compound & symmetry & case & expt. & method & remark & result \\
\hline
MoZn3 & Pm-3m & - & - & r²SCAN, harmonic, at constant volume & - & harmonic phonon specific heat Cph at 298 K using the r2SCAN functional 93.6 J/(mol K) \\
titanium monoboride (TiB) & Cmcm & - & TiB (Pnma): linear thermal expansion coefficient 8.6 10⁻⁶/K, standard entropy 24.24 J/(mol K) (298 K) & DFT (PBEsol) & - & frequency of the lowest Γ-point optical mode (negative values denote imaginary frequencies) 313.8 cm^-1; linear CTE α_avg (300 K) 5.610 ×10⁻⁶ K⁻¹; average Grüneisen parameter at 300 K 1.277; Cp at 300 K 36.10 J/(mol K); S at 298.15 K 27.58 J/(mol K) \\
Ti3AuN & Pm-3m & +3% biaxial strain in the (001) plane, other dimensions held & - & PBEsol+DMFT & - & Sommerfeld parameter γ 23.060 mJ/(mol K²) \\
ε-FeSi & P213 & - & heat capacity 11.4 cal/(mol K) (298 K) & r2SCAN meta-GGA & - & Cv (T = 50 K) 3.4 J/(mol K); Cv (T = 100 K) 16.6 J/(mol K); Cv (T = 200 K) 35.2 J/(mol K); Cv (T = 298 K) 42.2 J/(mol K); Cv (T = 600 K) 47.8 J/(mol K); Cv (T = 1000 K) 49.2 J/(mol K) \\
nickel selenide (NiSe) & P4_2/mnm & - & - & PBEsol+DMFT & - & Sommerfeld parameter γ 5.244 mJ/(mol K²) \\
MgGa5O8 & F-43m & - & - & r2SCAN meta-GGA & - & energy above the convex hull 117 meV/atom; cohesive energy per atom 4.84 eV atom⁻¹; DOS(EF) 0.09 per eV per atom; unrenormalised electronic heat capacity coefficient 2.9 mJ/(mol K²); density 5.58 g/cm3 \\
NbVNi4 & Pmmn & - & - & PBEsol+DMFT & - & Sommerfeld parameter γ 15.960 mJ/(mol K²) \\
Co2PdGeSi2 & P4/mmm & - & - & PBEsol+DMFT & - & Sommerfeld parameter γ 28.962 mJ/(mol K²) \\
bismuth nickelate (BiNiO3) & R-3 & - & - & r²SCAN+U & - & energy above the convex hull 143 meV/atom; DOS(EF) 0.27 per eV per atom; unrenormalised electronic heat capacity coefficient 3.15 mJ/(mol K²); density 8.35 g/cm3; SOC-corrected formation energy -0.977 eV atom⁻¹ \\
strontium hydroxychloride (Sr(OH)Cl) & P6_3mc & - & - & r²SCAN+rVV10, harmonic & - & first phonon band gap edge ratio from r2SCAN (upper/lower, 1 when there is no gap) 1.12; zero-point energy (ZPE) calculated with r2SCAN 103.5 meV/atom; S_vib(298 K, r2SCAN) 101.2 J/(mol K) \\
Ti3GaN & Cmcm & - & - & PBEsol+DMFT & - & Sommerfeld parameter γ 8.500 mJ/(mol K²) \\
Cs2AgTaS4 & Fddd & - & - & r²SCAN+rVV10 & - & 50 K vibrational entropy 74.4 J/(mol K); 100 K vibrational entropy 152.0 J/(mol K); 200 K vibrational entropy 259.2 J/(mol K); 298 K vibrational entropy 330.4 J/(mol K); 600 K vibrational entropy 464.8 J/(mol K); 1000 K vibrational entropy 564.8 J/(mol K) \\
Sr2AgIn & Fm-3m & - & - & r2SCAN meta-GGA & - & energy above the convex hull 70 meV/atom; cohesive energy per atom 2.57 eV atom⁻¹; DOS(EF) 0.75 per eV per atom; unrenormalised electronic heat capacity coefficient 7.08 mJ/(mol K²); density 5.20 g/cm3 \\
Rb2CdP2O7 & P2_1/c & - & - & r2SCAN meta-GGA & - & 50 K vibrational entropy 44 J/(mol K); 100 K vibrational entropy 110 J/(mol K); 200 K vibrational entropy 214 J/(mol K); 298 K vibrational entropy 292 J/(mol K); 600 K vibrational entropy 460 J/(mol K); 1000 K vibrational entropy 601 J/(mol K) \\
LaMg2Co & Cmcm & - & - & r2SCAN meta-GGA & - & energy above the convex hull 107 meV/atom; cohesive energy per atom 3.03 eV atom⁻¹; DOS(EF) 0.50 per eV per atom; unrenormalised electronic heat capacity coefficient 4.72 mJ/(mol K²); density 4.46 g/cm3 \\
Sc8RhIn3 & P6_3mc & - & - & r2SCAN meta-GGA & - & energy above the convex hull 0.0 meV/atom; cohesive energy per atom 4.29 eV atom⁻¹; DOS(EF) 0.24 per eV per atom; unrenormalised electronic heat capacity coefficient 7.0 mJ/(mol K²); density 4.98 g/cm3 \\
ordered Hf0.125Ti0.875N & Fm-3m & - & - & r2SCAN meta-GGA & - & Cv (T = 50 K) 2.8 J/(mol K); Cv (T = 100 K) 12.4 J/(mol K); Cv (T = 200 K) 28.4 J/(mol K); Cv (T = 298 K) 37.2 J/(mol K); Cv (T = 600 K) 46.0 J/(mol K); Cv (T = 1000 K) 48.4 J/(mol K) \\
Zr4CBi2N & P-3m1 & - & - & r2SCAN meta-GGA & - & energy above the convex hull 90 meV/atom; cohesive energy per atom 5.88 eV atom⁻¹; DOS(EF) 0.46 per eV per atom; unrenormalised electronic heat capacity coefficient 8.72 mJ/(mol K²); density 9.07 g/cm3; SOC-corrected formation energy -0.898 eV atom⁻¹ \\
SrPdSb & - & slab cut parallel to the (11-20) plane, about 9 Å thick (on the ordered crystal's own axes), with As for the outermost Sb & - & PBEsol+DMFT & - & Sommerfeld parameter γ 6.063 mJ/(mol K²) \\
VPd3 & P6_3/mmc & - & - & PBEsol+DMFT & - & Sommerfeld parameter γ 30.088 mJ/(mol K²) \\
c-boron nitride (BN) & - & - & heat capacity 16.28 J/(mol K) (cubic (zincblende), 300 K); BN (hexagonal, P63/mmc): standard entropy 14.8 J/(mol K) (298 K) & harmonic phonons in HSE06 (as a correction to r²SCAN's) & - & ω_upper/ω_lower of the lowest phonon gap (HSE06, 1 if none) 1; HSE06 zero-point energy 162.9 meV/atom; vibrational entropy at 298 K (HSE06) 6.2 J/(mol K); lattice heat capacity at 298 K from HSE06 harmonic phonons 15.2 J/(mol K) \\
Cu2Zn2Ga & C2/m & - & - & r2SCAN meta-GGA & - & energy above the convex hull 82 meV/atom; cohesive energy per atom 2.76 eV atom⁻¹; DOS(EF) 0.24 per eV per atom; unrenormalised electronic heat capacity coefficient 2.80 mJ/(mol K²); density 8.34 g/cm3 \\
Ag3Sn alloyed with Fe at 4 of 18 Ag positions and Sb at 2 of 6 Sn positions & - & - & - & r2SCAN meta-GGA & it fails the test of stability & volume change vs. the unreacted elements -5.61 %; formation enthalpy 0.1178 eV/atom; decomposition energy (compound minus competing phases) 0.1288 eV/atom \\
Cs3Ag2PbCl9 & P-3m1 & - & - & r²SCAN+rVV10 & - & energy above the convex hull 13 meV/atom; cohesive energy per atom 3.11 eV atom⁻¹; DOS(EF) 0.31 per eV per atom; unrenormalised electronic heat capacity coefficient 10.8 mJ/(mol K²); density 4.38 g/cm3; SOC-corrected formation energy -1.524 eV atom⁻¹ \\
Cu3CdTi4O12 & Im-3 & - & - & r2SCAN meta-GGA & - & Cv (T = 50 K) 54 J/(mol K); Cv (T = 100 K) 152 J/(mol K); Cv (T = 200 K) 308 J/(mol K); Cv (T = 298 K) 388 J/(mol K); Cv (T = 600 K) 466 J/(mol K); Cv (T = 1000 K) 486 J/(mol K) \\
melt-quenched amorphous SiO2–TiO2–Al2O3 (82.3 mol% SiO2, 13.5 mol% TiO2, 4.2 mol% Al2O3) & - & - & - & r²SCAN+rVV10 & a learned potential made the glass & phonon contribution to the entropy at 300 K 1.78 k_B per atom; zero-point energy per atom 100 meV/atom \\
LiSbS2 & C2/c & - & - & r2SCAN meta-GGA & - & 50 K vibrational entropy 20.8 J/(mol K); 100 K vibrational entropy 54.4 J/(mol K); 200 K vibrational entropy 107.2 J/(mol K); 298 K vibrational entropy 143.6 J/(mol K); 600 K vibrational entropy 210.8 J/(mol K); 1000 K vibrational entropy 261.2 J/(mol K) \\
CaLaAl4 & F-43m & - & - & r2SCAN meta-GGA & - & energy above the convex hull 17 meV/atom; cohesive energy per atom 3.83 eV atom⁻¹; DOS(EF) 0.61 per eV per atom; unrenormalised electronic heat capacity coefficient 8.64 mJ/(mol K²); density 3.63 g/cm3 \\
FeCo3 & P6_3/mmc & - & - & PBEsol+DMFT & - & Sommerfeld parameter γ 63.64 mJ/(mol K²) \\
Mg2Pt3Au3 & Pmmm & - & - & r2SCAN meta-GGA & - & energy above the convex hull 5 meV/atom; cohesive energy per atom 4.39 eV atom⁻¹; DOS(EF) 0.26 per eV per atom; unrenormalised electronic heat capacity coefficient 4.88 mJ/(mol K²); density 15.81 g/cm3; SOC-corrected formation energy -0.539 eV atom⁻¹ \\
CrIr5 & P4/mmm & (110)-oriented surface, 3.8 Å film & - & PBEsol+DMFT & - & Sommerfeld parameter γ 32.184 mJ/(mol K²) \\
inverse perovskite Sc3AlC & - & - & - & DFT (PBEsol) & - & linear CTE α_avg (300 K) 7.330 ×10⁻⁶ K⁻¹; average Grüneisen parameter at 300 K 1.170; Cp at 300 K 108.50 J/(mol K); S at 298.15 K 116.65 J/(mol K) \\